TlFeBr3 (space group Pnma) was studied in r2SCAN, where its net magnetic moment μ equals 0.80 Bohr magnetons per atom.
Within HSEsol, the (11-20) surface of MnRh3Ga2 (space group P-3m1) (6.3 Å slab) is found to have a net magnetic moment μ of 0.84 Bohr magnetons per atom.